Computed values

ZnGaAsS (R3m)
functional: PBEsol
total magnetic moment per formula unit: 0.00 μB